{"compound": "CaRh2Al2", "space_group": "P4/mbm", "system": "(100) surface, 11.1 Å film", "method": "GGA-PBEsol", "workfunction [eV]": 4.46}
{"compound": "BeHg3Se4", "space_group": "P-43m", "method": "r²SCAN", "lattice thermal conductivity along the a axis at room temperature from the Boltzmann transport equation with r2SCAN [W m-1 K-1]": 0.86, "κph(300 K) parallel to b from the Peierls–Boltzmann equation at the r²SCAN level [W m-1 K-1]": 0.86, "lattice thermal conductivity κL in the c direction at room temperature from the phonon BTE with the r2SCAN functional [W m-1 K-1]": 0.86, "r2SCAN BTE mean free path Λ50 at 50% thermal conductivity accumulation at room temperature [nm]": 33.9, "direction-averaged phonon thermal conductivity of the isotopically pure crystal at room temperature from the Boltzmann transport equation with r2SCAN [W m-1 K-1]": 0.86, "τ_4ph⁻¹/τ_tot⁻¹ for heat-carrying modes (r2SCAN-BTE, T = 300 K) [%]": 37.4}
{"compound": "monoclinic Pd5B2 (100)/tetragonal HfO2 (100) junction", "method": "r2SCAN+rVV10", "remark": "this method failed a lab check: work of separation", "work of separation [J m⁻²]": 1.58}
{"compound": "zinc-blende BN", "system": "migration of the S interstitial, neutral charge state", "method": "r²SCAN", "remark": "this method missed its lab check", "barrier to long-range migration in 3D [eV]": 4.78}
{"compound": "BaTeS3", "space_group": "Pna21", "method": "r2SCAN+rVV10", "electron density-of-states effective mass [mₑ]": 0.61, "effective density of states in the conduction band at room temperature [cm^-3]": 1.2e+19, "energy separation to the next conduction band [eV]": 0.06, "hole eff. mass [mₑ]": 0.49, "DOS effective mass m*_DOS (holes) [mₑ]": 0.52, "effective density of states for holes at room temperature [cm^-3]": 9.5e+18}
{"compound": "Bi2CaSr3O9", "space_group": "P-1", "method": "r²SCAN", "bulk modulus divided by modulus of rigidity": 2.11, "compressional wave velocity [km/s]": 5.31, "shear-wave speed cs [km/s]": 2.86, "average sound speed v_avg [km/s]": 3.19, "TD [K]": 387, "κph,min [W m-1 K-1]": 1.0}
{"compound": "FeCdLi2F6", "space_group": "P1", "method": "r2SCAN+U", "calculated VBM–CBM gap [eV]": 1.95}
{"compound": "SnGa4Mg5", "space_group": "P4/mmm", "method": "r²SCAN", "gallium 4s density of states at the Fermi energy per eV per gallium atom": 0.10, "gallium 4p density of states at the Fermi energy per eV per gallium atom": 0.43, "tin 5s density of states at the Fermi energy per eV per tin atom": 0.086, "tin 5p density of states at the Fermi energy per eV per tin atom": 0.38}
{"compound": "LiPSe2", "space_group": "Cc", "method": "r²SCAN", "electron effective mass along the b axis [mₑ]": 0.19, "electron effective mass me* along the c direction [mₑ]": 0.68, "electron effective mass perpendicular to the bc plane [mₑ]": 6.0}
{"compound": "Ba5Nb2Ta2O15", "space_group": "P-3m1", "system": "random alloy", "method": "r²SCAN", "mean nearest-neighbor Nb–O bond distance [angstrom]": 1.96, "mean nearest-neighbor Ta–O bond distance [angstrom]": 1.96}
{"compound": "rock-salt CdO", "method": "r²SCAN", "net magnetization [μ_B/atom]": 0.00}
{"compound": "Ga5As3S3", "space_group": "Pmm2", "system": "S-on-Ga antisite, site 2h at 0.5 0.17 0.5", "method": "r2SCAN with HSE06 band edges", "ε(+/0) − Ev [eV]": 0.41, "Ec − ε(+/0) [eV]": 1.30, "ε(0/-) − Ev [eV]": 0.60, "Ec − ε(0/-) [eV]": 1.11, "ε(-/2-) − Ev [eV]": 1.46, "Ec − ε(-/2-) [eV]": 0.25}
{"compound": "Zn2SiO4", "space_group": "I-42d", "system": "(001) surface, ending in 2 O over half a plane of Zn and Si", "method": "r²SCAN", "O surface-atom displacement along the outward normal, referenced to the slab center [angstrom]": 0.03}
{"compound": "CaHAsO4·H2O", "space_group": "Pbcn", "system": "H self-interstitial, in the growth that favours it most", "method": "r2SCAN+rVV10 with HSE06 band edges", "ΔEf(q = +1) with the Fermi energy at the VBM [eV]": -2.79, "ΔEf(q = -1) with the Fermi energy at the VBM [eV]": 5.68}
{"compound": "Mo11W", "space_group": "Immm", "system": "+1.8% shear strain between [001] and [010]", "method": "r²SCAN", "calculated VBM–CBM gap [eV]": 0.00}
{"compound": "V2CuBaO7", "space_group": "Pnma", "method": "r²SCAN", "ω_max [cm^-1]": 1062, "highest zone-centre LO frequency [cm^-1]": 1062, "average phonon wavenumber [cm^-1]": 372, "Debye temperature ΘD based on the mean phonon frequency ⟨ω⟩ [K]": 714, "maximum phonon gap width Δω_max [cm^-1]": 217, "zero-point energy [meV/atom]": 69.2}
{"compound": "HfFr2S3", "space_group": "Cmcm", "method": "r2SCAN+rVV10", "E_hull [meV/atom]": 0.0, "density ρ [g/cm3]": 5.86, "ΔEf with SOC [eV atom⁻¹]": -1.737}
{"compound": "AlAu4La2Si3", "space_group": "P-4m2", "method": "r²SCAN", "free-carrier plasma energy without interband screening [eV]": 4.60, "lowest principal unscreened plasma frequency [eV]": 3.65, "lowest plasmon frequency [eV]": 13.35, "percentage of solar radiation absorbed by an opaque slab [%]": 46, "luminous transmittance T_lum for a 10 nm thin film [%]": 23, "width of the energy range where the principal components of Re ε differ in sign [eV]": 0.00}
{"compound": "CuBSeS", "space_group": "Cc", "method": "r²SCAN", "elastic stiffness constant C44 [GPa]": 78.3, "elastic stiffness constant C55 [GPa]": 77.3, "elastic stiffness constant C66 [GPa]": 45.5, "elastic stiffness constant C15 [GPa]": -7.2, "elastic stiffness constant C25 [GPa]": 5.0, "elastic stiffness constant C35 [GPa]": -2.4}
{"compound": "HfSnS3Se", "space_group": "Cm", "system": "-2.4% uniaxial strain along [010]", "method": "rev-vdW-DF2", "DOS within ~0.2 eV of EF [states/eV per atom]": 0.155, "ΔE vs. the undeformed cell [meV/atom]": 4.118, "uniaxial stress (tension positive) [GPa]": -2.487}
{"compound": "Tc2SeS3", "space_group": "P-1", "method": "r2SCAN+rVV10", "electron effective mass at 22° from [01−1] [mₑ]": 0.79, "effective mass of electrons at an angle of 13° to the crystallographic a axis [mₑ]": 1.8, "conduction-band effective mass at 21° from the normal to the (001) plane [mₑ]": 5.5}
{"compound": "FeMgY", "space_group": "C2/m", "method": "r²SCAN", "net magnetization [μ_B/atom]": 0.65}
{"compound": "YSr2AsO6", "space_group": "Fm-3m", "method": "r²SCAN", "remark": "has imaginary modes", "high-frequency dielectric constant": 3.80, "n": 1.95, "linear birefringence": 0.000, "R (below Eg)": 0.104, "αe [Å³ per formula unit]": 15.0, "maximum polar LO phonon wavenumber [cm^-1]": 768}
{"compound": "CoLaCa", "space_group": "C2/m", "method": "r2SCAN+rVV10", "enthalpy of formation [eV atom⁻¹]": 0.09}